Computed values

We ran linear response in r2SCAN on Cu3SiH (No. 221) (spin-orbit: if heavy) and found that its r2SCAN electron-phonon coupling constant λ including any spin-orbit correction is 0.57.